Calculated properties

Compound, Space group, Theory, Conventional cell volume [Å³], Number of formula units Z, Volume per atom [Å³]
Ge5Si, P2_1, DFT-r2SCAN, 244.9, 2, 20.41